{"formula": "theta-Al2Cu", "sg": "I4/mcm", "case": "at 3 GPa", "xc": "PET-OMAD-S (machine-learned potential)", "lowest ω_opt(Γ) (< 0 if imaginary) [cm⁻¹]": 140.2, "average linear thermal expansion coefficient at 300 K [10⁻⁶/K]": 15.30, "CTE perpendicular to c at 300 K [10⁻⁶/K]": 14.96, "CTE ∥ c at 300 K [10⁻⁶/K]": 15.97, "Grüneisen γ(300 K)": 1.974, "C_p(300 K) [J/(mol K)]": 70.26, "experiment": "Al2Cu (I4/mcm) at ambient pressure: linear thermal expansion coefficient 16.1 10⁻⁶/K, heat capacity 73.56 J/(mol K) (290 to 373 K, mean over 17-100 C)"}
{"formula": "K4Na5Li3S6O24", "sg": "P3", "xc": "a learned potential, harmonic, on a structure that the potential relaxed and DFT didn't", "MLIP ratio of the top to the bottom of the first phonon gap (1 if gapless)": 1.22, "ZPE (MLIP) [meV/atom]": 81.5, "vibrational entropy at 298 K by a learned potential [J/(mol K)]": 924}
{"formula": "Al2NP", "sg": "P3m1, trigonal", "xc": "PBEsol", "lowest ω_opt(Γ) (< 0 if imaginary) [cm⁻¹]": 145.4, "average linear thermal expansion coefficient at 300 K [10⁻⁶/K]": 4.620, "Grüneisen γ(300 K)": 0.764, "C_p(300 K) [J/(mol K)]": 76.20, "entropy at 298.15 K [J/(mol K)]": 69.36}
{"formula": "NiRu3", "sg": "P-6m2, hexagonal", "xc": "PBEsol", "lowest ω_opt(Γ) (< 0 if imaginary) [cm⁻¹]": 131.1, "average linear thermal expansion coefficient at 300 K [10⁻⁶/K]": 6.753, "CTE perpendicular to c at 300 K [10⁻⁶/K]": 6.380, "CTE ∥ c at 300 K [10⁻⁶/K]": 7.500, "Grüneisen γ(300 K)": 2.015, "C_p(300 K) [J/(mol K)]": 95.88}
{"formula": "V11Rb6O28", "sg": "P1, triclinic", "xc": "a learned potential, harmonic, on a structure that the potential relaxed and DFT didn't", "MLIP ratio of the top to the bottom of the first phonon gap (1 if gapless)": 1.02, "ZPE (MLIP) [meV/atom]": 67.9, "vibrational entropy at 298 K by a learned potential [J/(mol K)]": 1022}
{"formula": "Co16W6Si7", "sg": "Fm-3m, cubic", "xc": "PET-OMat, by thermodynamic integration", "uMLIP-predicted melting point [K]": 1540, "latent heat of fusion (universal MLIP) [kJ/mol]": 632, "volume change on melting (universal potential) [%]": 4.8}
{"formula": "Ir2CsSi2", "sg": "I4/mmm, tetragonal", "xc": "r2SCAN, harmonic, at constant volume", "constant-volume heat capacity at 298 K (r2SCAN, harmonic approximation) [J/(mol K)]": 112.5}
{"formula": "Li2AgSn", "sg": "F-43m", "xc": "PBEsol", "lowest ω_opt(Γ) (< 0 if imaginary) [cm⁻¹]": 129.5, "average linear thermal expansion coefficient at 300 K [10⁻⁶/K]": 21.22, "Grüneisen γ(300 K)": 1.583, "C_p(300 K) [J/(mol K)]": 94.36, "entropy at 298.15 K [J/(mol K)]": 130.04}
{"formula": "BeCd2Se3", "sg": "I-4m2, tetragonal", "xc": "PBEsol", "lowest ω_opt(Γ) (< 0 if imaginary) [cm⁻¹]": 35.57, "average linear thermal expansion coefficient at 300 K [10⁻⁶/K]": 5.858, "Grüneisen γ(300 K)": 0.649, "C_p(300 K) [J/(mol K)]": 138.78, "entropy at 298.15 K [J/(mol K)]": 218.10}
{"formula": "Ni3Zr3Sb4", "sg": "I-43d, cubic", "case": "element: Sb", "xc": "r2SCAN, harmonic", "band-edge frequency ratio f_upper/f_lower of the first phononic bandgap calculated with r2SCAN (1 if no gap exists)": 1.13, "r2SCAN ZPE [meV/atom]": 29.4, "entropy of lattice vibrations at 298 K at the r2SCAN level [J/(mol K)]": 342, "antimony phonon band centre ω_av (r2SCAN) [cm⁻¹]": 142, "r²SCAN average force constant of antimony [N/m]": 164, "single-axis r.m.s. atomic displacement √⟨u²⟩ of Sb at T = 0 K (r2SCAN meta-GGA) [Å]": 0.0336}
{"formula": "CsCl-type PdLi", "xc": "r2SCAN, harmonic", "band-edge frequency ratio f_upper/f_lower of the first phononic bandgap calculated with r2SCAN (1 if no gap exists)": 2.63, "r2SCAN ZPE [meV/atom]": 45.2, "entropy of lattice vibrations at 298 K at the r2SCAN level [J/(mol K)]": 58.0}
{"formula": "ordered Hf0.5Zr0.5O2", "sg": "P-4m2, tetragonal", "case": "temperature: 300", "xc": "self-consistent phonons (a learned potential corrected by r2SCAN, on DFT's structure as the potential relaxed it when warm)", "vibrational contribution to the free energy at 300 K by SCPH with an interatomic potential corrected to the r2SCAN level [meV/atom]": 39.5, "vibrational entropy at 300 K from SCPH with an r2SCAN-corrected machine-learning potential [J/(mol K)]": 57.9, "dynamical stabilization temperature (SCPH, r2SCAN-corrected potential) [K]": 0.0}
{"formula": "Pb2DyNa", "sg": "P4/mmm, tetragonal", "xc": "PET-OMat, quasi-harmonic to first order, at constant pressure (on a structure that the potential relaxed and DFT didn't)", "constant-pressure heat capacity at 300 K from a machine-learning potential [J/(mol K)]": 105.2}
{"formula": "PdNi3Sc4Sb4", "sg": "P-43m, cubic", "xc": "PBEsol", "average linear thermal expansion coefficient at 300 K [10⁻⁶/K]": 9.755, "Grüneisen γ(300 K)": 1.630, "C_p(300 K) [J/(mol K)]": 284.0, "entropy at 298.15 K [J/(mol K)]": 371.0}
{"formula": "Zr2BeTe2", "sg": "I4/mmm, tetragonal", "xc": "PET-MAD, harmonic (on a structure that the potential relaxed and DFT didn't)", "MLIP ratio of the top to the bottom of the first phonon gap (1 if gapless)": 1, "ZPE (MLIP) [meV/atom]": 29.7, "vibrational entropy at 298 K by a learned potential [J/(mol K)]": 181.0, "harmonic phonon heat capacity at 298 K calculated with a machine-learned potential [J/(mol K)]": 117.5}
{"formula": "ordered GaP0.5Sb0.5", "sg": "P-4m2, tetragonal", "xc": "PET-OMAD-S (machine-learned potential)", "lowest ω_opt(Γ) (< 0 if imaginary) [cm⁻¹]": 73.31, "average linear thermal expansion coefficient at 300 K [10⁻⁶/K]": 8.244, "CTE perpendicular to c at 300 K [10⁻⁶/K]": 4.418, "CTE ∥ c at 300 K [10⁻⁶/K]": 15.90, "Grüneisen γ(300 K)": 0.955, "C_p(300 K) [J/(mol K)]": 46.38}